Simulation summary

CdZn2Se3 (space group Cc), holes / r2SCAN + spin-orbit coupling / largest ratio of power factor to scattering time at 300 K with a thermopower of at least 100 μV/K in magnitude: 6.8 ×10¹⁰ W/(m K² s) / largest ratio of power factor to scattering time at 600 K with a thermopower of at least 100 μV/K in magnitude: 24 ×10¹⁰ W/(m K² s)
Ba₂GeO₄ (space group P2₁/c), negative charge carriers (e⁻) / HSE06 + spin-orbit coupling / largest ratio of power factor to scattering time at 300 K: 2.6 ×10¹⁰ W/(m K² s) / largest ratio of power factor to scattering time at 600 K: 7.1 ×10¹⁰ W/(m K² s) / largest ratio of power factor to scattering time at 900 K: 13 ×10¹⁰ W/(m K² s)